antifluorite Rb2O (Fm-3m, no. 225); r2SCAN; cell volume V: 307.6 Å³; number of atoms in the cell: 12
YAgS2 (P212121); r2SCAN; volume of the conventional unit cell (Z = 4): 355.7 Å³
Ti3W2Ta4 (P-3m1, no. 164); PBEsol; unit cell volume: 149.9 Å³; number of formula units Z: 1
CuHfSc (I4mm, no. 107); PBE; cell volume: 115.2 Å³; number of atoms in the cell: 6
Pb7Pt3 (Im-3m, no. 229); PET-OMAD-S (machine-learned potential); conventional cell volume: 995.1 Å³; number of formula units Z: 4
Pd7ZnSb2As2 (I4/mmm); SevenNet-0 (machine-learned potential); unit cell volume: 463.6 Å³; number of atoms in the cell: 24
Rh3Sc4Ge (Pmmm, no. 47); r2SCAN; unit cell volume (8 atoms): 136.6 Å³; volume per atom: 17.08 Å³
Cs2RbPu3F12 (R-3m); r2SCAN+U; cell volume (hexagonal axes): 1305 Å³; number of formula units Z: 3; volume per atom: 24.16 Å³
Be4YCsN4 (P4/nbm, no. 125); r2SCAN+rVV10; unit cell volume: 257.2 Å³; number of atoms in the cell: 20
Mn6GePo4 (I4/mmm); r2SCAN+rVV10; cell volume (22 atoms): 588.1 Å³
MgSc3H4 (P4/mmm, no. 123); PBE; unit-cell volume (8 atoms): 102.3 Å³; volume per atom: 12.79 Å³
In3TeIS (P3m1); SevenNet-l3i5 (machine-learned potential); volume of the unit cell (6 atoms): 188.7 Å³
SnCdPb2S4 (P4/mmm, no. 123); r2SCAN; cell volume V: 198.0 Å³; number of formula units Z: 1; volume per atom: 24.75 Å³
ordered GeS0.5Se0.5 (Pmn2_1, no. 31); rev-vdW-DF2; cell volume V (8 atoms): 178.4 Å³; volume per atom: 22.30 Å³
IrCo3Ce2B4C2 (C222, no. 21); PBEsol; volume of the conventional unit cell (24 atoms): 267.2 Å³
CuMnO5P (C2/c, no. 15); r2SCANh; cell volume (32 atoms): 349.4 Å³
Ru2USi2 (I4/mmm, no. 139); PBE0; volume of the unit cell: 164.6 Å³; number of formula units Z: 2
Sn3In2Si2 (P-1, no. 2); r2SCAN; volume of the conventional unit cell: 775.0 Å³; number of atoms in the cell: 28
NbW2Al (P4/mmm); PET-MAD-S 1.6 (machine-learned potential); volume of the conventional unit cell (Z = 1): 63.84 Å³
NaK2Sb (F-43m, no. 216); LDA; unit cell volume: 481.9 Å³; number of formula units Z: 4; volume per atom: 30.12 Å³
GaPt2Dy (P6_3/mmc, no. 194); PBE; unit-cell volume: 151.9 Å³; number of atoms in the cell: 8
Pb2Cs2AsP (R3m, no. 160); PBEsol; unit cell volume (hexagonal axes): 640.5 Å³; number of formula units Z: 3
AlInP2 (P3m1, no. 156); r2SCAN+D4; volume of the unit cell: 91.02 Å³; number of formula units Z: 1
SnCs2I6 (Fm-3m, no. 225); rVV10; unit cell volume (36 atoms): 1584 Å³; volume per atom: 44.00 Å³